1. K3Ag2F7 (space group Ccce), (110) surface, ending in F over F, K and F: r2SCAN meta-GGA tensile surface stress averaged over directions 0.4 N/m
2. SrRuO<sub>3</sub> (strontium ruthenium oxide) (space group C222<sub>1</sub>, No. 20): r2SCAN meta-GGA states at the Fermi level 0.32 per eV per atom
3. MgNiSi (magnesium nickel silicide) (space group P4/nmm, No. 129): DFT (PBEsol) formation energy -0.43 eV/atom
4. SrYF<sub>5</sub> (strontium yttrium fluoride) (space group C2/c, No. 15), manganese incorporated on the yttrium sublattice: r²SCAN with HSE06 band edges zero phonon line (electron capture at charge 0) 5.56 eV, relaxation energy (electron capture at charge 0) 2.85 eV, mean phonon energy (electron capture at charge 0) 54 meV, lower bound on the Huang Rhys factor (electron capture at charge 0) 52.3, classical barrier to nonradiative capture (electron capture at charge 0) 0.65 eV, emission peak if radiative (electron capture at charge 0) 2.71 eV